First-principles data

Tl₂PbZrS₄ (C2/c); r2SCAN+rVV10 and r2SCAN; average longitudinal optical (LO) phonon energy: 28 meV
Dy₂OS₂ (Pnma); r²SCAN; average longitudinal optical (LO) phonon energy: 44 meV
B1 thallium chloride; r2SCAN+rVV10 and r2SCAN; average longitudinal optical (LO) phonon energy: 21 meV
Cu4TiS4 (I-42m); r²SCAN; average longitudinal optical (LO) phonon energy: 43 meV
TiRhBi (F-43m); r²SCAN; average longitudinal optical (LO) phonon energy: 31 meV
lithium calcium silicate (I4̄2m); r²SCAN; average longitudinal optical (LO) phonon energy: 72 meV
ordered W₀.₂₅Mo₀.₇₅S₂ (P6̄m2); r2SCAN+rVV10 and r2SCAN; average longitudinal optical (LO) phonon energy: 49 meV
SrMg₂Bi₂ (P3̄m1); r2SCAN+rVV10 and r2SCAN; average longitudinal optical (LO) phonon energy: 21 meV